Calculated properties

- trigonal CuNiInF6 (P-31c): r²SCAN average spin moment m_s per Ni site including the moments it induces 2.08 Bohr magnetons
- trigonal CaFeTeO6 (P-31c): r2SCAN+U average spin moment m_s per Fe site including the moments it induces 4 Bohr magnetons